First-principles data

BaIn2O4 [P21/m], In vacancy, site 2e at 0.84 0.25 0.89 / HSE06 / transition level ε(+2/+3) measured from the VBM: 0.50 eV / transition level ε(+2/+3) measured down from the CBM: 3.21 eV
monoclinic HfO2 [P2_1/c], (Sn_Hf–Al_Hf) defect complex / HSE06 (remark: the host may rearrange around Al_Hf–Sn_Hf(+1)) / transition level ε(0/+1) measured from the VBM: 0.57 eV / transition level ε(0/+1) measured down from the CBM: 5.12 eV